formula  symmetry  system  functional  remark  result  expt.
NiAl (nickel monoaluminide)  Pmmn, No. 59  -  BEEF-vdW  -  density of states within about 0.2 eV of the Fermi level 0.508 states/eV per atom; mean Fermi velocity 4.979 10⁵ m/s; Drude plasma energy (mean over directions) 5.563 eV; resistivity times mean free path, ρλ (mean over directions) 9.260 10⁻¹⁶ Ω m²  -
Ca2CuO3 (dicalcium cuprate)  Immm, No. 71  +2% isotropic strain within the (100) plane  optB88-vdW  -  density of states within about 0.2 eV of the Fermi level 0.125 states/eV per atom  -
Pd (palladium)  -  +1.5% isotropic strain within the (111) plane  r²SCAN  -  density of states within about 0.2 eV of the Fermi level 2.121 states/eV per atom; mean Fermi velocity 2.951 10⁵ m/s; Drude plasma energy (mean over directions) 7.319 eV; Drude plasma energy (in the basal plane) 7.123 eV; Drude plasma energy (along c) 7.697 eV; resistivity times mean free path, ρλ (mean over directions) 4.390 10⁻¹⁶ Ω m²  unstrained Pd (Fm-3m): plasma energy = 5.67 eV (from infrared Drude fit, optical), plasma energy = 6.5 eV (crystalline, Drude fit)
Au1 La1 Sn1  P6_3mc, No. 186  +1% isotropic strain within the (0001) plane  DFT-LDA  doubtful: the average over energy may be far from the value at the Fermi level itself, and can even change the other way  density of states within about 0.2 eV of the Fermi level 0.241 states/eV per atom  -
Sc4TiO4  I4/m  on the lattice of Sc4TiN4  OFR2  -  density of states within about 0.2 eV of the Fermi level 0.655 states/eV per atom  -
Hf3SeTe5  P3m1  -  HSE12s  -  density of states within about 0.2 eV of the Fermi level 0.145 states/eV per atom  -
Au4 Ti1  I4/m, No. 87  (100) face, 6.5 Å thick  MS-B86bl  -  density of states within about 0.2 eV of the Fermi level 0.673 states/eV per atom  -
Sr2Au2ZnSi5  Amm2  -1% uniaxial strain along [100]  HSE  -  density of states within about 0.2 eV of the Fermi level 0.324 states/eV per atom  -
Au1 Pd2 Sn1  I-4m2, No. 119  -  HISS+SOC  -  density of states within about 0.2 eV of the Fermi level 0.304 states/eV per atom; mean Fermi velocity 9.886 10⁵ m/s  -
C1 Ga1 Ta2  P6_3/mmc, No. 194  pressure: 15 GPa  HSEsol  -  density of states within about 0.2 eV of the Fermi level 0.272 states/eV per atom  -
Cd4 S1 Se1 Te2  Cmmm, No. 65  -  r²SCAN  -  density of states within about 0.2 eV of the Fermi level 0.257 states/eV per atom  -
Cu2Ge  Fm-3m  -  MS0  -  density of states within about 0.2 eV of the Fermi level 0.361 states/eV per atom; mean Fermi velocity 10.90 10⁵ m/s  -